{"formula": "AgInTeS", "sg": "Cc, no. 9", "case": "tellurium vacancy, at the chemical potential limit most favorable to the defect", "xc": "r²SCAN+rVV10 with HSE06 band edges", "formation energy for EF in the middle of the band gap [eV]": 1.64}
{"formula": "NaMgPdAgBiSb", "sg": "R3m, no. 160", "xc": "r²SCAN+rVV10", "cell volume per atom [Å³/atom]": 23.0}
{"formula": "amorphous Si3N4", "case": "interstitial Pt, mean over sites", "xc": "DFT (r2SCAN)", "remark": "the same calculation in HSE06 failed its lab check in oxides; a learned potential made the glass", "charge-state transition level (1+/2+) referenced to the VBM [eV]": 0.16, "charge-state transition level (0/1+) referenced to the VBM [eV]": 0.28, "charge-state transition level (1−/0) referenced to the VBM [eV]": 2.72, "charge-state transition level (0/2+) referenced to the VBM [eV]": 0.22}
{"formula": "Ag2MgSiTe4", "sg": "I-42m, no. 121", "case": "antisite magnesium on the silicon sublattice", "xc": "r²SCAN+rVV10 with HSE06 band edges", "number of unpaired electrons in the -1 charge state": 1, "number of unpaired electrons in the -2 charge state": 0.00}